Formula  Symmetry  Theory  Result
NbTa4PtAl2  #6  r2SCAN+SOC  unit cell volume (8 atoms) 134.4 Å³
Ti2V5W5Cd6  #51  r2SCAN meta-GGA  unit cell volume (36 atoms) 612.0 Å³
AuTe2Br  #1  r2SCAN+D3(BJ)  unit cell volume 119.5 Å³; number of formula units Z 1
HfSnO4  #30  SevenNet-0 (machine-learned potential)  conventional cell volume (12 atoms) 149.0 Å³
Zn5S2Te3  I-4m2  LAK  unit cell volume 517.8 Å³; number of formula units Z 2; volume per atom 25.89 Å³
Sr6Bi2Se3  C2/m  r2SCAN meta-GGA  volume of the conventional unit cell 846.3 Å³; number of formula units Z 2
ordered CdS0.5Te0.5  #160  Stillinger-Weber (force field)  unit cell volume (hexagonal axes) 349.6 Å³; number of atoms in the cell 12
LaTiPt2Zn  #119  MACE-MPA-0 (machine-learned potential)  unit-cell volume (Z = 2) 201.7 Å³
K4CdAs2  R-3m  LAK  unit cell volume (hexagonal axes, Z = 3) 818.5 Å³; volume per atom 38.97 Å³
Hf5As4  #64  r2SCAN meta-GGA  unit cell volume (Z = 4) 681.1 Å³
PdBrCl  #5  r2SCAN+rVV10  conventional cell volume 300.1 Å³; number of formula units Z 4
Ba2PtSi3  Fmmm  r2SCAN meta-GGA  unit cell volume 1227 Å³; number of atoms in the cell 48
InGa4Bi  #191  r2SCAN meta-GGA  unit cell volume 138.4 Å³; number of formula units Z 1; volume per atom 23.07 Å³
Sc3IrZn3Ge2  #189  r2SCAN meta-GGA  unit-cell volume 154.8 Å³; number of formula units Z 1
Ga2SbAs  #115  DFT-LDA  volume of the unit cell 298.7 Å³; number of formula units Z 3; volume per atom 24.89 Å³
Zr4As3N  #221  DFT (PBEsol)  unit cell volume (8 atoms) 143.8 Å³
Rb2MnF6  #225  MACE-MPA-0 (machine-learned potential)  unit cell volume 665.6 Å³; number of atoms in the cell 36
ordered HfGe0.5Si0.5O4  #82  DFT (PBEsol)  volume of the unit cell (24 atoms) 237.7 Å³
ordered MgTe0.5S0.5  #122  HSEsol  volume of the unit cell 435.4 Å³; number of atoms in the cell 16; volume per atom 27.21 Å³
CaLa4N4  #87  r2SCAN meta-GGA  unit cell volume 366.1 Å³; number of formula units Z 2
InAuNiSn  #156  MACE-MPA-0 (machine-learned potential)  volume of the unit cell 81.42 Å³; number of atoms in the cell 4; volume per atom 20.36 Å³
SrCO3  #62  SevenNet-l3i5 (machine-learned potential)  unit-cell volume (Z = 4) 298.7 Å³
Na3B7O12  I-43d  r2SCAN meta-GGA  volume of the conventional unit cell (88 atoms) 980.3 Å³; volume per atom 11.14 Å³
MgPd(CN)2  #166  r2SCAN meta-GGA  unit cell volume (hexagonal axes, 18 atoms) 221.9 Å³